First-principles data

Rb2SiS3 (C2/m, No. 12), neutral silicon vacancy (VSi), Si-rich
functional: r2SCAN+rVV10
E_form: 3.8 eV

Rh3ScC (Pm-3m, No. 221), n-type carriers
functional: HSE06 with spin–orbit coupling
peak τ-scaled power factor σS²/τ at 300 K: 8.2 ×10¹⁰ W/(m K² s)
peak τ-scaled power factor σS²/τ at 600 K: 22 ×10¹⁰ W/(m K² s)
peak τ-scaled power factor σS²/τ at 900 K: 38 ×10¹⁰ W/(m K² s)